Crystal, Space group, Method, Result
beta-zinc pyrovanadate, C2/m, r2SCAN, conventional cell volume 266.4 Å³; number of formula units Z 2
TiMo2Pt2Al3, P4mm, PBEsol, conventional cell volume (Z = 1) 119.0 Å³; volume per atom 14.87 Å³
Hf₃NbO₈, P4/mmm, PBE, conventional cell volume 129.2 Å³; number of atoms in the cell 12; volume per atom 10.76 Å³
InScPt₂Ga₂, P3̄m1, MS-PBEl, conventional cell volume 103.4 Å³; number of atoms in the cell 6; volume per atom 17.23 Å³